Computed values

According to r²SCAN, Ba2PdO3 in Immm, orthorhombic has a single-crystal elastic constant C11 of 132 GPa, a single-crystal elastic constant C12 of 55.4 GPa, a single-crystal elastic constant C13 of 64.4 GPa, a single-crystal elastic constant C22 of 231 GPa, a single-crystal elastic constant C23 of 48.1 GPa and a single-crystal elastic constant C33 of 188 GPa.

According to r²SCAN, Y2RuO6 in P21/c (at 300 K) has a phonon frequency below which 50% of the heat is carried for a grain size of 100 nm of 60 cm⁻¹ and a phonon frequency below which 90% of the heat is carried for a grain size of 100 nm of 209 cm⁻¹.

According to r²SCAN, HfZrZn2Ga in Amm2, orthorhombic has a Hf 5d electron count per atom (filled states) of 3.4, an occupied Hf 5d band centre relative to EF of -1.95 eV, a Zr 4d electron count per atom (filled states) of 3.4, an occupied Zr 4d band centre relative to EF of -1.73 eV, a Zn 3d electron count per atom (filled states) of 9.9 and an occupied Zn 3d band centre relative to EF of -7.38 eV.

According to r2SCAN+rVV10, CaSb in P63/mmc, hexagonal has a modulus of elasticity in shear of 23.7 GPa, a Young's modulus of 60.0 GPa, a ν of 0.27, a crystallographic density Dx of 4.20 g/cm^3, an inverse volume compressibility of 42.6 GPa and a universal anisotropy index (5G_V/GR + KV/KR − 6) of 0.51.

At the PET-MAD-S 1.6 (machine-learned potential) level, HfTiAsB in P63mc, hexagonal (lattice fixed to that of HfTiAsP) shows an elastic tensor component C44 of 93.40 GPa, a νH of 0.177, a longitudinal sound velocity vl (polycrystalline) of 5.097 km s⁻¹, a transverse elastic wave velocity in the polycrystal of 3.191 km s⁻¹ and a Debye temperature ΘD from the average sound velocity of 403.4 K.

According to r²SCAN, HfTiAg2Ge4 in P4mm, tetragonal has an unscreened Drude plasma frequency ħω_p of 4.01 eV, a smallest principal Drude plasma energy ħω_p of 3.42 eV, a position of the lowest plasmon resonance of 16.59 eV, a LSPR quality factor −ε′/ε″ (λ = 633 nm) of 0.11, a solar absorptance αs (opaque) of 39 % and a fraction of daylight transmitted by a 10-nm-thick film of 19 %.

At the r2SCAN with HSE06 band edges level, Nb3Al on amorphous ZrO2 (remark: a learned potential made the glass; doubtful) shows a barrier height ΦBp of 4.14 eV.

According to r²SCAN, RhZnAl2 in I4/mmm has a magnetic moment per atom of 0.00 μB per atom.

According to r²SCAN, the As 3d core level of TaAs in I41md (reference: arsenic, in space group 166) has a binding energy with respect to EF of 40.82 eV, a core-level shift (CLS) of -0.88 eV, a core-level shift in the initial-state approximation of -0.95 eV and a final-state relaxation component of ΔBE of 0.07 eV.

At the r²SCAN level, In3Ga5 in P4/mmm, tetragonal shows a Ga 4p electron count per atom (filled states) of 1.7 and an occupied Ga 4p band centre relative to EF of -4.29 eV.

At the r²SCAN level, Ni2RuSe4 in P-1, triclinic shows a bulk modulus K of 103 GPa.

At the PBEsol+SOC level, Hf2AlN MAX phase in P63/mmc shows a (1/ρ)(dρ/dT) at 300 K of 0.40 % per K, a volume resistivity at 77 K of 2.4 μΩ·cm, an electrical resistivity ρ at 300 K of a 8 nm wire oriented along the most favourable of the three axes of 33 μΩ·cm, an electronic mean free path λ at T = 300 K weighted by contribution to the current of 8.7 nm, a Drude momentum relaxation time at 300 K of 15 fs and an electronic contribution to the thermal conductivity at 300 K (Wiedemann–Franz law) of 37 W m⁻¹ K⁻¹.

At the r²SCAN level, nickel monogermanide in P6/mmm, hexagonal shows a main component Vzz of the EFG tensor at Ni of -3.51 ×10²¹ V/m², an asymmetry parameter of the electric field gradient at Ni of 0.40, a Ni NQCC (absolute value) of 13.8 MHz and a highest nuclear quadrupole resonance frequency of nickel of 7.06 MHz.

At the r²SCAN level, the (111) face of Ba2LaTaO6 in P21/c, monoclinic (terminated by 2 O, with 2 O and O beneath, from the bulk band edges) shows a surface electron affinity of 1.48 eV.

At the r²SCAN level, SrGeWO6 in P312, trigonal shows a rate of change of the band gap with pressure of 9.8 meV/GPa, a computed volumetric deformation potential of the energy gap of -0.96 eV, a computed aV (lowest direct gap) of -0.18 eV and an inverse volume compressibility of 98.6 GPa.

At the r²SCAN level, CoNi8Cu2 in C2/m shows a single-crystal elastic constant C46 of -1.7 GPa.